First-principles data

[r²SCAN+rVV10] trigonal Rh2LaBaSb2 (P-3m1, no. 164): cell volume (6 atoms) = 161.0 Å³
[PET-MAD-S 1.6 (machine-learned potential)] cubic Zn6Ir (Fm-3m, no. 225): volume of the unit cell (28 atoms) = 416.5 Å³, volume per atom = 14.88 Å³
[PET-OMAD-S (machine-learned potential)] monoclinic GaIn2Ag (Cm, no. 8): unit cell volume (Z = 2) = 168.8 Å³
[MACE-MPA-0 (machine-learned potential)] rhombohedral Cr3VS6 (R-3, no. 148) (remark: not the ground state): volume of the unit cell (hexagonal axes) = 532.9 Å³, number of atoms in the cell = 30
[r2SCAN] tetragonal AlIn2P2As (I-4m2, no. 119): unit cell volume = 295.7 Å³, number of atoms in the cell = 12
[PBE] tetragonal NiRuZrSi2 (I-4m2, no. 119): cell volume = 147.0 Å³, number of formula units Z = 2
[PBEsol] Sc4InGaN6 (Pm): unit cell volume (Z = 1) = 133.5 Å³, volume per atom = 11.12 Å³
[PBE] TiRhAl2 (P4/mmm): unit cell volume (Z = 1) = 60.35 Å³
[r2SCAN] tetragonal AuCl (I41/amd, no. 141): unit cell volume (Z = 8) = 411.7 Å³, volume per atom = 25.73 Å³
[r²SCAN+D3(BJ)] cubic SnAl3 (Pm-3m, no. 221): cell volume = 73.84 Å³, number of formula units Z = 1
[SevenNet-l3i5 (machine-learned potential)] trigonal MoZrN2 (P-3m1, no. 164): volume of the conventional unit cell = 45.64 Å³, number of atoms in the cell = 4
[r2SCAN] dugganite-type V2Zn3Pb3TeO14: unit-cell volume = 335.3 Å³, number of formula units Z = 1, volume per atom = 14.58 Å³